Computed values

[MACE-MPA-0 (machine-learned potential)] ordered TiSe0.25S1.75, two-dimensional structure, uniaxial ε = +0.75% along the shortest lattice translation: strain energy per atom = 0.481 meV/atom, in-plane uniaxial stress (+ tensile, − compressive) = 0.597 N/m
[TPSS] wurtzite AlN in P63mc, +1.5% uniaxial strain along [11-20], other dimensions held: strain energy per atom = 2.670 meV/atom, uniaxial stress σ (positive in tension) = 5.542 GPa
[PET-MAD-S 1.6+D3(BJ) (machine-learned potential)] beta-GaSe, (0001) biaxial strain, ε = +2.4%: strain energy per atom = 9.950 meV/atom, average in-plane stress (tensile positive) = 2.591 GPa
[SevenNet-0 (machine-learned potential)] InTi2N MAX phase, -2.25% [11-20] uniaxial strain: strain energy per atom = 2.916 meV/atom, uniaxial stress σ (positive in tension) = -2.871 GPa